compound, space group, system, method, result
NiCu2Be3, P-3m1, "(0001) surface, no spin", r²SCAN, surface energy per unit area 2.29 J/m²
VAgAl₂, "P4/mmm, #123", -, r²SCAN, average interband ε₂ between 800 and 2500 nm 37
Mn₇Co, "Im3̄m, #229", "neutral vacancy on the manganese sublattice, site 6b at 0 0.5 0.5, Mn-rich", r²SCAN, formation enthalpy 1.25 eV
LiBaPuO3, P21/m, -, r²SCAN, mh* (∥ b) 4.5 m_e